{"compound": "Ba₃Ni₂O₆Zn", "space_group": "C2", "method": "rigid-ion Morse (force field)", "conventional cell volume [Å³]": 412.6, "number of formula units Z": 2}
{"compound": "Ga₂NP", "space_group": "P4̄m2", "method": "PBEsol+D4", "conventional cell volume (8 atoms) [Å³]": 119.9}
{"compound": "CdH₆Pt", "space_group": "R3̄", "method": "PBEsol", "conventional cell volume (hexagonal axes) [Å³]": 215.0, "number of atoms in the cell": 24}
{"compound": "Ge₃Si₅", "space_group": "Amm2", "method": "GFN1-xTB (tight binding)", "conventional cell volume [Å³]": 365.3, "number of atoms in the cell": 16}
{"compound": "Ni₅Pd₄", "space_group": "I4/m", "method": "r2SCAN", "conventional cell volume [Å³]": 232.3, "number of formula units Z": 2, "volume per atom [Å³]": 12.91}
{"compound": "HfLu₂O₄S", "space_group": "Cmc2₁", "method": "r2SCAN", "conventional cell volume (32 atoms) [Å³]": 440.6, "volume per atom [Å³]": 13.77}
{"compound": "LaZrFe4Si4", "space_group": "C2/m", "method": "PBE", "conventional cell volume [Å³]": 298.4, "number of atoms in the cell": 20}
{"compound": "Hg2STe", "space_group": "I-42d", "method": "r2SCAN", "conventional cell volume [Å³]": 487.0, "number of formula units Z": 4}
{"compound": "Ba₃Mn₂O₅", "space_group": "Immm", "method": "CHGNet 0.3.0 (machine-learned potential)", "remark": "doubtful: it relaxed to a cell whose proportions differ from the given one's by over 8%", "conventional cell volume [Å³]": 358.8, "number of formula units Z": 2, "volume per atom [Å³]": 17.94}
{"compound": "C₄Nb₂SiTi", "space_group": "P3m1", "method": "r2SCAN", "conventional cell volume [Å³]": 103.4, "number of atoms in the cell": 8}
{"compound": "WGe3O8", "space_group": "C2", "method": "PBEsol", "conventional cell volume [Å³]": 392.2, "number of formula units Z": 2}
{"compound": "Ga₂Mg₆N", "space_group": "Fm3̄m", "method": "PET-OMAD-S (machine-learned potential)", "conventional cell volume [Å³]": 633.6, "number of formula units Z": 4, "volume per atom [Å³]": 17.60}